CaI5K2Li in Cmc21 | r2SCAN+rVV10 | mean Bader charge on potassium atoms: 0.84 e | mean Bader charge on lithium atoms: 0.89 e | mean Bader charge on calcium atoms: 1.53 e | mean Bader charge on iodine atoms: -0.82 e
C18H8N2 in P21/c | r2SCAN+rVV10 | mean Bader charge on carbon atoms: 0.10 e | mean Bader charge on nitrogen atoms: -1.28 e
NbVRh2 in P4/mmm | r2SCAN meta-GGA | mean Bader charge on niobium atoms: 1.00 e | mean Bader charge on vanadium atoms: 1.13 e | mean Bader charge on rhodium atoms: -1.06 e
C12H12CoN4O4 in C2/c | r2SCAN+rVV10 | mean Bader charge on cobalt atoms: 1.38 e | mean Bader charge on carbon atoms: 0.54 e | mean Bader charge on hydrogen atoms: 0.21 e
Ni8RhSc3 in R3m | r2SCAN meta-GGA | mean Bader charge on scandium atoms: 1.56 e | mean Bader charge on nickel atoms: -0.50 e | mean Bader charge on rhodium atoms: -0.66 e
Y2PdAu3Al4 in P-4m2 | r2SCAN meta-GGA | mean Bader charge on yttrium atoms: 1.78 e | mean Bader charge on palladium atoms: -1.65 e | mean Bader charge on gold atoms: -2.86 e | mean Bader charge on aluminum atoms: 1.67 e
BaIrSn2 in Cmcm | r2SCAN meta-GGA | mean Bader charge on barium atoms: 1.24 e | mean Bader charge on iridium atoms: -1.41 e | mean Bader charge on tin atoms: 0.09 e
CuMgY in C2/m | r2SCAN meta-GGA | mean Bader charge on yttrium atoms: 1.45 e | mean Bader charge on copper atoms: -2.27 e
Hf2Rh5Ta in Pbam | r2SCAN meta-GGA | mean Bader charge on hafnium atoms: 1.75 e | mean Bader charge on tantalum atoms: 1.47 e | mean Bader charge on rhodium atoms: -0.99 e
LaRhZnGe2 in I-4m2 | r2SCAN meta-GGA | mean Bader charge on lanthanum atoms: 1.52 e | mean Bader charge on rhodium atoms: -0.75 e | mean Bader charge on zinc atoms: 0.24 e | mean Bader charge on germanium atoms: -0.50 e
K2NaVF6 in R-3m | r2SCAN+U | mean Bader charge on potassium atoms: 0.90 e | mean Bader charge on sodium atoms: 0.90 e | mean Bader charge on vanadium atoms: 2.11 e | mean Bader charge on fluorine atoms: -0.80 e
Ge2SnSr2 in Cmmm | r2SCAN meta-GGA | mean Bader charge on strontium atoms: 1.35 e | mean Bader charge on tin atoms: -0.90 e | mean Bader charge on germanium atoms: -0.89 e